Simulation summary

According to r²SCAN+rVV10, Sc3Sb2Te [#71] has an interband ε2 (0.5 eV) of 2.4, an interband ε2 (0.75 eV) of 5.1, an interband ε2 (1 eV) of 7.8, an interband ε2 (1.25 eV) of 8.6, an interband ε2 (1.5 eV) of 9.2 and an interband ε2 (2 eV) of 10.
According to r2SCAN meta-GGA, TaV2Ru [F-43m] has a states at Fermi level with spin-orbit coupling of 0.57 per eV per atom and a cohesive energy with spin-orbit coupling of 6.01 eV/atom.
At the r2SCAN meta-GGA level, Sc6SnP2S3 [#12] shows an electrons per atom (filled shells, Sc 3d) of 1.9, a band centre from the Fermi level (filled shells, Sc 3d) of -3.18 eV, an electrons per atom (filled shells, Sn 5s) of 1.4, a band centre from the Fermi level (filled shells, Sn 5s) of -7.71 eV, an electrons per atom (filled shells, Sn 5p) of 3.2 and a band centre from the Fermi level (filled shells, Sn 5p) of -2.06 eV.
According to r2SCAN meta-GGA, Ti5Ni2Si2Ge2 [#156] has a density of 5.536 g/cm³, a mean distance to the nearest neighbour of 2.504 Å, a lattice constant a of 4.329 Å, a lattice constant c of 10.31 Å and a mean distance from the Ti site to its first shell of neighbours of 2.736 Å.
According to r²SCAN+rVV10, C11H14O2S [P21] has an electrons per atom (filled shells, C 2p) of 2.9, a band centre from the valence band top (filled shells, C 2p) of -4.70 eV, an electrons per atom (filled shells, H 1s) of 0.7, a band centre from the valence band top (filled shells, H 1s) of -5.27 eV, an electrons per atom (filled shells, O 2p) of 4.6 and a band centre from the valence band top (filled shells, O 2p) of -3.04 eV.
At the r2SCAN meta-GGA level, GdMo2SbO9 [#15] shows a volume of 15.9 Å³ per atom.
At the r2SCAN meta-GGA level, MnPd5Au6 [Cmmm] shows a mean Bader basin volume (Mn) of 10.8 Å³, a mean Bader basin volume (Pd) of 15.4 Å³ and a mean Bader basin volume (Au) of 17.7 Å³.
At the BEEF-vdW level, Ir5Ni [#123] (+2% equibiaxial strain in (110), other strain components zero) shows a density of states within about 0.2 eV of the Fermi level of 1.248 states/eV per atom, an energy relative to the unstrained cell of 21.92 meV/atom and a mean in-plane stress, positive in tension of 11.93 GPa.
At the r2SCAN meta-GGA level, SrZnUO5 [#15] shows a calculated least direct gap of 2.01 eV and a calculated band gap with spin-orbit coupling of 1.75 eV.
At the DFT (PBEsol) level, BaLaMnO4 [I4mm] shows a lowest optical phonon at the zone centre (negative if imaginary) of 84.45 cm⁻¹.
At the HSE06 hybrid DFT level, Ba2Ta2O7 [#63] shows a calculated band gap of 4.42 eV.
At the SCAN level, La3ScS [#221] shows a volume of 34.4 Å³ per atom.
At the r²SCAN with spin–orbit coupling level, electrons in beta-GaS [P63/mmc] shows a Seebeck coefficient at 900 K (doping 1e+18 per cm³) of -724 μV/K, a Seebeck coefficient at 900 K (doping 1e+19 per cm³) of -526 μV/K, a Seebeck coefficient at 900 K (doping 1e+20 per cm³) of -328 μV/K and a Seebeck coefficient at 900 K (doping 1e+21 per cm³) of -140 μV/K.
According to r²SCAN+rVV10, KBr (100) on top of KO (010) has a work of separation of 0.533 J/m², a shortest distance across of 2.59 Å and an interface dipole of 0.870 eV.
According to r2SCAN meta-GGA, Cu2CdGeSe2S2 [#31] has a density of 5.18 g/cm³, an energy above competing phases of 18 meV/atom and a cohesive energy of 3.42 eV/atom.
According to r²SCAN shifted to the HSE06 gap, KAg2GaF6 [P21/c] has a refractive index at long wavelengths of 1.54, an electronic permittivity of 2.39, a refractive index at 589 nm of 1.56, a birefringence at long wavelengths of 0.006, a birefringence at 589 nm of 0.007 and a Abbe number of 62.